Calculated properties

| compound | symmetry | functional | result |
|---|---|---|---|
| tetragonal Y2NiAl4Si2 | I4/mmm, no. 139 | r²SCAN | unit-cell volume 322.4 Å³; number of formula units Z 2 |
| rhombohedral KNaBeGeI6 | R3, no. 146 | PET-MAD-S 1.6+D3(BJ) (machine-learned potential) | conventional cell volume (hexagonal axes) 1198 Å³; number of formula units Z 3 |
| cubic BeO2 | Pa-3, no. 205 | AM05 | volume of the conventional unit cell (12 atoms) 78.25 Å³ |
| Sn2Se3 | R-3m | LDA | volume of the unit cell (hexagonal axes) 366.9 Å³; number of formula units Z 3 |
| tetragonal Sc3InN4 | P4/mmm, no. 123 | GGA-PBEsol | unit cell volume 92.20 Å³; number of formula units Z 1 |
| rhombohedral YAlO3 | R-3c, no. 167 | HSE | volume of the conventional unit cell (hexagonal axes, 30 atoms) 301.5 Å³; volume per atom 10.05 Å³ |
| Sr2ZrTiS6 | P21/c | r²SCAN+rVV10 | unit-cell volume 444.6 Å³; number of formula units Z 2 |
| orthorhombic ThNi2Si | Pmma, no. 51 | r²SCAN | unit-cell volume (8 atoms) 133.8 Å³ |
| hexagonal NbS2 | P-6m2, no. 187 | rVV10 | unit cell volume 238.1 Å³; number of formula units Z 4 |
| orthorhombic RbPO3 | Pnma, no. 62 | HSE06+D3 | cell volume 341.4 Å³; number of atoms in the cell 20 |
| TiNb2Al8 | C2/m | GGA-PBE | unit-cell volume 356.4 Å³; number of atoms in the cell 22 |
| monoclinic ZrSn3Se8 | Cm, no. 8 | rev-vdW-DF2 | unit cell volume 628.5 Å³; number of formula units Z 2; volume per atom 26.19 Å³ |